Simulation summary

## CaSbSe₂F (space group P4/nmm, #129)
r2SCAN+rVV10 results
plasmonic quality −ε1/ε2 at 633 nm: 0.39
sunlight absorbed by an opaque piece: 49 %
width of hyperbolic range: 0.40 eV
mean interband ε2 from 800 to 2500 nm: 33

## GaSbTe₂ (space group R3̄m, #166)
r2SCAN+rVV10 results
plasmonic quality −ε1/ε2 at 633 nm: 1.1
sunlight absorbed by an opaque piece: 23 %
daylight through a 10 nm film: 13 %
width of hyperbolic range: 0.00 eV
mean interband ε2 from 800 to 2500 nm: 102